Crystal	Space group	Functional	net spin moment [Bohr magnetons per atom]
beta-Ga2Se3	Cc, #9	r²SCAN+rVV10	0.00